First-principles data

[r2SCAN+U] orthorhombic SnFe2NiO6 [Pnnm, #58]: volume of the unit cell = 222.4 Å³, number of formula units Z = 2
[WC] tetragonal Cu2LiNaSe2 [P4mm, #99]: volume of the unit cell (6 atoms) = 105.5 Å³